chalcopyrite-type CuPN$_2$
functional: the study of doping limits (r²SCAN, against HSE06's band edges)
p-type Fermi-level pinning energy above the valence-band maximum: -1.37 eV
E$_{CBM}$ − E$_{pin}$ for n-type doping: 2.32 eV

orthorhombic MgZnSiO$_4$ (No. 74)
functional: the study of doping limits (r²SCAN, against HSE06's band edges)
p-type Fermi-level pinning energy above the valence-band maximum: 0.38 eV
E$_{CBM}$ − E$_{pin}$ for n-type doping: 1.04 eV